Calculated properties

Crystal & Symmetry & Case & Functional & Remark & Result & observed \\
\hline
CrOF & Pmmn & scheme: MBD-FI, parts: layers & HSE06+TS (on r²SCAN+rVV10's structures) & - & exfoliation energy in HSE06+TS 40.5 meV/Å² & - \\
PdLuSi & P6$_{3}$/mmc, No. 194 & - & PBEsol & - & formation energy -0.95 eV/atom & - \\
AgBi3O2(PO4)2 & P1 & Sn on Bi's site, site 1a at 0.18 0.59 0.07, in equilibrium with the phases into which the crystal would decompose & r²SCAN with HSE06 band edges & - & formation energy with Fermi level at valence band top (charge 0) 2.53 eV; formation energy with Fermi level at valence band top (charge -1) 3.87 eV & - \\
Sc$_{2}$S & P-3m1, No. 164 & - & rMS-RPBEl & - & density of states within about 0.2 eV of the Fermi level 1.044 states/eV per atom; mean Fermi velocity 2.354 10⁵ m/s & - \\
KCuZrS3 & Cmcm & Zr vacancy, in the growth that favours it most & r²SCAN with HSE06 band edges & - & formation energy with Fermi level in mid gap 1.64 eV & - \\
AuYO$_{3}$ & Pbcm, No. 57 & hole carriers & r²SCAN + SOC & - & Seebeck coefficient at 900 K (doping 1e+18 per cm³) 814 μV/K; Seebeck coefficient at 900 K (doping 1e+19 per cm³) 615 μV/K; Seebeck coefficient at 900 K (doping 1e+20 per cm³) 417 μV/K; Seebeck coefficient at 900 K (doping 1e+21 per cm³) 218 μV/K & - \\
ordered Cd$_{0.75}$Zn$_{0.25}$Te & P-43m, No. 215 & vanadium substitutional on zinc & HSE06 & - & emission width at 300 K (electron capture at charge +1) 0.30 eV & - \\
Sr$_{3}$BO$_{3}$P & P6$_{3}$/mmc, No. 194 & mobile electrons & r²SCAN + SOC & - & highest power factor over relaxation time (with a coefficient of at least 100 microvolt per K, 300 K) 14 ×10¹⁰ W/(m K² s) & - \\
URh2Ge2 & I4/mmm & - & r²SCAN & - & permittivity at 633 nm (ε1) -0.06; permittivity at 633 nm (ε2) 17 & - \\
Ag$_{2}$ZnS$_{4}$C$_{4}$N$_{4}$ & C2/c, No. 15 & - & r²SCAN & - & distance to the next valence band 0.01 eV & - \\
Cu$_{2}$SrSiP & I4mm, No. 107 & - & r²SCAN & - & quadrupole coupling size (Cu) 3.24 MHz; highest NQR line (Cu) 1.66 MHz; field gradient Vzz (Si) 3.46 ×10²¹ V/m²; field gradient's asymmetry (Si) 0.00; field gradient Vzz (P) 4.56 ×10²¹ V/m²; field gradient's asymmetry (P) 0.00 & - \\
amorphous SiO$_{2}$/largely crystalline HfO$_{2}$ stack with an Zr–Pb oxide layer, 75% Zr and 25% Pb & - & - & r²SCAN with HSE06's opening & a learned potential made the glass & theoretical slab gap 4.810 eV & - \\
LaKFr$_{2}$I$_{6}$ & Fm-3m, No. 225 & - & r²SCAN+rVV10 & - & nearest neighbours (La–I) 3.12 Å; nearest neighbours (K–I) 3.27 Å; nearest neighbours (Fr–I) 4.52 Å & - \\
AuPd$_{4}$Sr$_{2}$Sb$_{3}$ & P-4m2, No. 115 & - & r²SCAN & - & reflectance (450 nm) 44 %; reflectance (550 nm) 46 %; reflectance (633 nm) 57 %; reflectance (650 nm) 55 % & - \\
HgTlLi$_{2}$F$_{8}$ & I-4m2, No. 119 & - & r²SCAN & - & Curie Weiss temperature -86 K & - \\
Fm-3m KBr(100) on F-43m BN(110) & - & - & r²SCAN+rVV10 & - & work of separation 0.249 J/m²; shortest distance across 3.14 Å; interface dipole -0.192 eV & - \\
Zn$_{2}$CuO$_{3}$ & P6$_{3}$/mmc, No. 194 & - & r²SCAN & the magnetic order is undecided & largest atomic moment 0.65 μB; magnetisation 0.17 T; size of the spin polarisation at Fermi level 100 %; lead of parallel spins over the best other order 1 meV per magnetic atom & - \\
PtRh3Te8 & P-3m1 & - & r²SCAN & - & formation energy -0.45 eV/atom & - \\
Mn$_{3}$O$_{10}$Se$_{3}$ & C2/m, No. 12 & - & r²SCAN+U & - & plasma frequency 0.24 eV; rms Fermi velocity 0.94 ×10⁵ m/s; lowest plasma frequency 0.14 eV; highest plasma frequency 0.32 eV; resistivity times mean free path along best axis 646 ×10⁻¹⁶ Ω m²; spin polarisation of current 85 % & - \\
CoCl2·2H2O & C2/m & - & r²SCAN+U+rVV10 shifted to the HSE06 gap & - & refractive index at 589 nm (along b) 1.68; refractive index at 589 nm (at 41° from a) 1.70; refractive index at 589 nm (at 49° from c) 1.76 & refractive index 1.62 \\
ThRu2 & Fd-3m & - & r²SCAN & - & magnetisation 0.028 T; spin polarisation at Fermi level 13 % & - \\
HfTi2 & P6/mmm & - & r²SCAN & - & formation energy -0.02 eV/atom & - \\
TmLaO$_{2}$Te & I4mm, No. 107 & hydrogen interstitial (H$_\text{i}$) & the study of a defect (r²SCAN, against HSE06's band edges) & - & defect's formation energy in mid-gap, under the growth that favours it 1.36 eV; formation energy of interstitial H⁺ at the valence-band top 0.91 eV & - \\
Bi$_{4}$SrO$_{6}$Br$_{2}$ & I4/mmm, No. 139 & - & r²SCAN+D3(BJ) & - & volume 19.0 Å³/atom & - \\
NiCa$_{2}$Ge & R3m, No. 160 & - & r²SCAN+rVV10 & - & quadrupole coupling size (Ge) 40.9 MHz; highest NQR line (Ge) 6.81 MHz & - \\
ZnCo$_{5}$Ta$_{2}$B$_{2}$ & P4/mbm, No. 127 & - & r²SCAN & - & states at the Fermi level 0.50 per eV per atom & - \\
CsSi & C2/c & - & r²SCAN+rVV10 & - & formation energy -0.18 eV/atom & - \\
ordered Ge$_{0.5}$Sn$_{0.5}$S$_{0.75}$Te$_{0.25}$ & Cm, No. 8 & - & HSE06 & - & theoretical band gap 0.43 eV & - \\
V$_{2}$CoSe$_{4}$ & C2/m, No. 12 & - & r²SCAN & - & elastic constant (C11) 117 GPa; elastic constant (C12) 31.3 GPa; elastic constant (C13) 41.6 GPa; elastic constant (C22) 143 GPa; elastic constant (C23) 54.5 GPa; elastic constant (C33) 127 GPa & - \\
SnTi$_{2}$N(11-20) slab & R3m, No. 160 & 4.6 Å thin film & r²SCAN & - & mean distance to the nearest neighbour 2.182 Å; distance between the film's outermost nuclei 3.136 Å; shortest distance between two atoms 1.912 Å & - \\
CrBa$_{2}$F$_{6}$ & Cmce, No. 64 & - & r²SCAN+U & - & theoretical least direct gap 2.55 eV & - \\
ZrSc$_{3}$O & R3m, No. 160 & - & Meep, on r²SCAN & - & wire-grid extinction ratio at 365 nm 22.0 dB; wire-grid transmittance at 365 nm 64 % & - \\